Calculated properties

According to r²SCAN, AgBi2RuO8 [Cmmm] (at 300 K) has a third-order force as a percentage of the second-order force for classical thermal displacements of 17, a % of heat-carrying phonon scattering from 4ph processes of 8 and a percentage of κ_lat carried by phonon coherences of 5.